Within DFT (PBEsol), Na₂AlGaS₃Te (space group P1) is found to have a formation enthalpy of -1.0 eV/atom.
In experiments on BaSO4 (Pnma), the formation enthalpy is -1473.2 kJ/mol (298 K). Within DFT (r2SCAN), BaSO₄ (space group I4̄) is found to have a formation enthalpy of -2.4 eV/atom.
Within DFT (r2SCAN), PuRhH3 (space group Pm-3m) is found to have a formation enthalpy of -0.5 eV/atom.
Within r²SCAN+rVV10, C₄H₁₅NO₁₂Si₅ (space group P2₁) is found to have a formation enthalpy of -1.5 eV/atom.
CaFeSn₂ (space group Cmcm) was studied in mBEEF (remark: doubtful: it includes the strain energy of another functional's geometry), where its formation enthalpy equals -0.2 eV/atom.
Within vdW-DF2, LiSn₂As₂ (space group R3̄m) is found to have a formation enthalpy of -0.3 eV/atom.
Bi4GeS7 (space group P-3m1) was studied in HSE06+D3, where its formation enthalpy equals -0.3 eV/atom.
HfZr₄C₄As (space group I4/mmm) was studied in DFT-LDA (remark: doubtful: it includes the strain energy of another functional's geometry), where its formation enthalpy equals -0.8 eV/atom.
Within WC, Ca₃Cd₂AsP₃ (space group Cm) (remark: doubtful: it includes the strain energy of another functional's geometry) is found to have a formation enthalpy of -0.8 eV/atom.
Within MACE-MPA-0 (machine-learned potential), GdRuGe₂ (space group P2₁/m) is found to have a formation enthalpy of -0.6 eV/atom.
HfNi₆Ga₆ (space group Immm) was studied in DFT (r2SCAN), where its formation enthalpy equals -0.4 eV/atom.
Within rev-vdW-DF2, CdHgZn2S4 (space group R3m) (remark: doubtful: it includes the strain energy of another functional's geometry) is found to have a formation enthalpy of -0.6 eV/atom.
PuOs₂Ge₂ (space group I4/mmm) was studied in PET-OMat-S (machine-learned potential), where its formation enthalpy equals -0.2 eV/atom.
Cr₂OsC (space group R3̄m) was studied in DFT (r2SCAN), where its formation enthalpy equals 0.1 eV/atom.
Within DFT (r2SCAN), NaAuP (space group C2/m) is found to have a formation enthalpy of -0.4 eV/atom.
half-Heusler ZrRhSb was studied in DFT (r2SCAN), where its formation enthalpy equals -1.1 eV/atom.
Within r²SCAN+rVV10, NaMg23ON7F24 (space group P4mm) is found to have a formation enthalpy of -2.9 eV/atom.
Cr₄Zn₂CN (space group P3̄m1) was studied in DFT (r2SCAN), where its formation enthalpy equals 0.0 eV/atom.
Pd₃InSn₂ (space group P6̄m2) was studied in DFT-LDA (remark: doubtful: it includes the strain energy of another functional's geometry), where its formation enthalpy equals -0.5 eV/atom.
Within r²SCAN+rVV10, K₂TlInCl₄ (space group P2/m) is found to have a formation enthalpy of -1.7 eV/atom.
Hf7Ni3 (space group P63mc) was studied in DFT (r2SCAN), where its formation enthalpy equals -0.3 eV/atom.
Within DFT (r2SCAN), langasite-type Pb₃Mn₃(TeO₆)(PO₄)₂ is found to have a formation enthalpy of -1.9 eV/atom.
Within DFT (r2SCAN), CaRh₄Ga₈ (space group I4/mmm) is found to have a formation enthalpy of -0.6 eV/atom.
Within AM05, MoPt₆Zn (space group P4/mmm) (remark: doubtful: it includes the strain energy of another functional's geometry) is found to have a formation enthalpy of -0.4 eV/atom.